DFT results

AlFeV2 in I4/mmm by r2SCAN -> bare intraband plasma frequency ħω_p 2.68 eV, smallest principal value of unscreened ħω_p 2.02 eV, energy of the lowest plasmon mode 18.66 eV, absorptance averaged over the solar spectrum in the opaque limit 42 %, visible light transmission (VLT) through a 10 nm film 19 %, width of the hyperbolic region 0.00 eV
TiCr2Te4 in C2/m by r2SCAN+SOC -> Ti orbital moment for magnetization along the b axis -0.023 μB
IrZn2Al in I4/mmm by r2SCAN -> intraband plasma frequency 6.00 eV, rms electron group velocity at EF 9.22 ×10⁵ m/s, figure of merit ρ0λ 12.8 ×10⁻¹⁶ Ω m², minimum plasma frequency 4.47 eV, largest principal plasma frequency 6.63 eV, product of resistivity and electron mean free path along the most favourable axis 10.9 ×10⁻¹⁶ Ω m²
AlCo2Mg in P4/mmm by r2SCAN (remark: The state that began with all its spins parallel has lost its moments, and lies 22 meV per spin above this order in r2SCAN, which is far less than parallel spins do in the model. So its spins don't follow the model, and none of these values can be relied on) -> magnetic ordering temperature in the mean-field approximation 840 K, paramagnetic Curie–Weiss temperature -870 K, magnon bandwidth 550 meV
orthorhombic Ba2SiO4 in Pnma by HSE06 -> computed lowest direct bandgap 6.42 eV, computed band gap in the presence of spin-orbit coupling 6.42 eV
Sn12AgCa3 in P4/mmm by r2SCAN -> width of the hyperbolic region 0.00 eV, average interband contribution to Im(ε) in the 800–2500 nm range 103
Pt2TiS2Se4 in P3m1, external pressure of 4 GPa by r2SCAN+D3(BJ) -> minimum optical phonon frequency ω_min at the Γ point (imaginary modes negative) 37.74 cm⁻¹
Fe62Co12B26 glass (at.%) by r2SCAN (remark: a learned potential made the glass) -> density ρ 7.36 g/cm³
Bi2Ga4O9 in Pbam by HSE06 -> formation energy -1.7 eV per atom
SnCu2BaS4 in C2 by r2SCAN -> occupation n_5p per Ba atom 6.0, Ba 5p-band center vs. VBM (occupied states) -12.98 eV, occupation n_3d per Cu atom 9.7, Cu 3d-band center vs. VBM (occupied states) -1.70 eV, occupation n_5s per Sn atom 1.2, Sn 5s-band center vs. VBM (occupied states) -8.90 eV
SrPF in Cmcm by r2SCAN -> C44 34.6 GPa, C55 32.2 GPa, C66 41.4 GPa
SnAlPd5 in P4/mmm by r2SCAN -> real permittivity ε′ at 633 nm -12, dielectric loss factor ε″ at 633 nm wavelength 27
Ti3CO3 in P21/m by r2SCAN -> electric field gradient Vzz at C 0.25 ×10²¹ V/m², asymmetry parameter of the electric field gradient at C 0.76
Zr3SbS8 in R-3m by r2SCAN+rVV10 -> formation energy -1.4 eV per atom
Co4Si5 in I4/mmm, lattice fixed to that of Co4Ni5 by PBEsol -> computed VBM–CBM gap 0.0 eV
C2H2F3NO in P212121 by HSE06 -> computed lowest direct bandgap 6.79 eV, computed band gap in the presence of spin-orbit coupling 6.77 eV
Ni2Pt5Co2Fe in P2/m by r2SCAN -> formation energy -0.2 eV per atom
La5Ga2Sn5 in C2/m by r2SCAN -> imaginary part of the interband dielectric function at 3 eV 14, imaginary part of the interband dielectric function at 5 eV 8.3
Bi2Ba2O5 in P4/mmm by r2SCAN+SOC (remark: The undoped crystal's own electrons and holes change the coefficient by 10 μV/K or more up to 10²⁰ per cm³ at 300 K, up to 10²⁰ at 600 K and up to 10²⁰ at 900 K, and the second set's often at heavier doping and lower temperature too. Those values, of which some even have their sign reversed, hang on the overlap, and on giving electrons and holes the same relaxation time. r2SCAN can close a real gap. HSE06 gives these bands no gap) -> thermoelectric power of the undoped crystal at 300 K with density-of-states scattering 3 μV K⁻¹, thermoelectric power of the undoped crystal at 600 K with density-of-states scattering 6 μV K⁻¹, thermoelectric power of the undoped crystal at 900 K with density-of-states scattering 10 μV K⁻¹
Fe4MnW in F-43m by r2SCAN+SOC -> μ_orb of W (spins ∥ a) -0.006 μB, μ_orb of Mn (spins ∥ a) 0.004 μB, μ_orb of Fe (spins ∥ a) 0.050 μB
ordered Hg0.2Zn0.8Te in Imm2 by Stillinger-Weber (force field) -> volume 29 Å³/atom
Ga5Ge2 in Cmce by r2SCAN -> formation energy 0.1 eV per atom
VSb2 on SiGe(110) by r2SCAN with HSE06 band edges (remark: this method failed its lab check) -> Schottky barrier to the conduction band 0.65 eV, Schottky barrier to the valence band 0.38 eV
CrW4V in P4/mmm by r2SCAN -> volume 15 Å³/atom